First-principles data

copper indium telluride (CuInTe$_{2}$) (P3m1); GGA-PBE; cell volume (Z = 1): 125.1 Å³; volume per atom: 31.26 Å³
AuAl (Cmmm); PET-OMat-S (machine-learned potential); cell volume: 69.00 Å³; number of atoms in the cell: 4
WRhCu2 (P4/mmm); DFT-LDA; unit-cell volume (4 atoms): 51.14 Å³
ZrRuZnIn (F$\bar{4}$3m); SevenNet-l3i5 (machine-learned potential); unit cell volume: 283.1 Å³; number of atoms in the cell: 16
CdHgCu2S4 (P3m1); optB88-vdW; unit cell volume: 175.5 Å³; number of atoms in the cell: 8
ZnPbO$_{3}$ (R$\bar{3}$); MACE-MPA-0 (machine-learned potential); unit cell volume (hexagonal axes): 382.8 Å³; number of atoms in the cell: 30
Zn3TiO5 (Pmn21); r²SCAN; cell volume V: 200.5 Å³; number of formula units Z: 2
Cs7Cu7O12(O2)2 (C2/m); r2SCAN+U; cell volume: 1444 Å³; number of atoms in the cell: 60